Calculated properties

crystal & space group & theory & remark & result \\
\hline
Ta4Ru2C & Fd-3m & r²SCAN & - & net moment 0.00 μB/formula unit \\
LiCrS2 & P-3m1 & WC & not the ground state & magnetic moment 3.00 μB/formula unit \\
MnGeO4 & Cmmm & GGA-PBEsol & not the ground state & net magnetic moment 3.00 μB per formula unit \\
InCr(BO3)2 & R-3 & r2SCAN+U+rVV10 & the magnetic order is undecided & total magnetic moment 3.0 μB/formula unit \\
Zr2Te3 & P-31c & r²SCAN & - & total spin moment 0.00 μB per formula unit \\
LiNbN2 & Fdd2 & r²SCAN & - & magnetic moment 0.00 μB/formula unit \\
Heusler Co2FeGe & - & DFT-LDA & - & magnetic moment 4.99 μB/formula unit \\
LaMn2SiN & Cmcm & r²SCAN & - & total spin moment per formula unit 0.00 μB \\